With HSE06, we obtain for Cu2CdSiSe4 in Pmn21 (ε_[100] = +2%, uniaxial) a lowest zone-center optical phonon frequency (negative if imaginary) of 42.87 1/cm. Calculations on NaBaYWO6 in F-43m with MACE-MPA-0 (machine-learned potential) yield a lowest zone-center optical phonon frequency (negative if imaginary) of -86.97 1/cm.